Fe3Pb4O8I in P4/mmm, under 3 GPa pressure by AM05 => density of states N(E) averaged over approximately EF ± 0.4 eV 0.430 states/eV per atom, spin polarization P close to the Fermi level -50.04 %, maximum spin magnetic moment on a single atom 3.597 Bohr magnetons